First-principles data

With r2SCAN+rVV10 with HSE06 band edges, we obtain for the IrO<sub>2</sub>(110)/TeO<sub>3</sub>(12-32) contact (remark: this method failed a lab check: a barrier's change between two metals on one substrate) a Schottky barrier to the conduction band of 0.743 eV and a Schottky barrier to the valence band of 2.40 eV.
With HSE06 hybrid DFT, we obtain for Y<sub>2</sub>BiGaS<sub>6</sub> (P2<sub>1</sub>/m) a calculated VBM–CBM gap of 2.78 eV.
Calculations on Zn on Ga's site next to interstitial Li in wurtzite GaN (P63mc) with HSE06 hybrid DFT yield a magnetic moment (q = 0) of 0 Bohr magnetons.
Calculations on Mg4HgSTe4 (R3m) (on the lattice of Cd4HgSTe4) with DFT (PBEsol) yield a lowest optical phonon frequency at Γ (imaginary shown as negative) of 20.02 1/cm.